Simulation summary

1. trigonal Sc3ZrC2Te2 in P3m1: r2SCAN (remark: metallic, and in good metals electrons carry most of the heat) K/G 1.53, speed of longitudinal sound waves 6.10 km s⁻¹, transverse elastic wave velocity vt 3.60 km s⁻¹, Debye velocity 3.99 km s⁻¹, Debye temperature (ΘD) 451 K, glass limit of κ_lat 1.1 W m⁻¹ K⁻¹
2. monoclinic BaMg3Si2 in C2/m: r2SCAN (remark: metallic, and in good metals electrons carry most of the heat) K/G 1.36, speed of longitudinal sound waves 5.52 km s⁻¹, transverse elastic wave velocity vt 3.37 km s⁻¹, Debye velocity 3.72 km s⁻¹, Debye temperature (ΘD) 383 K, glass limit of κ_lat 0.82 W m⁻¹ K⁻¹
3. tetragonal SrAu2F8 in I-4: r2SCAN K/G 3.12, speed of longitudinal sound waves 2.50 km s⁻¹, transverse elastic wave velocity vt 1.19 km s⁻¹, Debye velocity 1.33 km s⁻¹, Debye temperature (ΘD) 160 K, glass limit of κ_lat 0.44 W m⁻¹ K⁻¹
4. Bi2CuFeO6 in R3: r2SCAN+U K/G 2.11, speed of longitudinal sound waves 4.76 km s⁻¹, transverse elastic wave velocity vt 2.57 km s⁻¹, Debye velocity 2.86 km s⁻¹, Debye temperature (ΘD) 372 K, glass limit of κ_lat 1.0 W m⁻¹ K⁻¹
5. monoclinic Ca8Mg2Cu in C2/m: r2SCAN (remark: metallic, and in good metals electrons carry most of the heat) K/G 2.41, speed of longitudinal sound waves 4.27 km s⁻¹, transverse elastic wave velocity vt 2.21 km s⁻¹, Debye velocity 2.47 km s⁻¹, Debye temperature (ΘD) 225 K, glass limit of κ_lat 0.45 W m⁻¹ K⁻¹
6. orthorhombic PdAs2O6 in Pmna: r2SCAN K/G 1.80, speed of longitudinal sound waves 3.33 km s⁻¹, transverse elastic wave velocity vt 1.88 km s⁻¹, Debye velocity 2.10 km s⁻¹, Debye temperature (ΘD) 253 K, glass limit of κ_lat 0.65 W m⁻¹ K⁻¹
7. tetragonal FePd5P in P4/mmm: r2SCAN (remark: metallic, and in good metals electrons carry most of the heat) K/G 2.65, speed of longitudinal sound waves 5.26 km s⁻¹, transverse elastic wave velocity vt 2.63 km s⁻¹, Debye velocity 2.95 km s⁻¹, Debye temperature (ΘD) 359 K, glass limit of κ_lat 0.98 W m⁻¹ K⁻¹
8. monoclinic La2Ti3O9 in C2/m: r2SCAN K/G 2.08, speed of longitudinal sound waves 7.84 km s⁻¹, transverse elastic wave velocity vt 4.24 km s⁻¹, Debye velocity 4.74 km s⁻¹, Debye temperature (ΘD) 608 K, glass limit of κ_lat 1.7 W m⁻¹ K⁻¹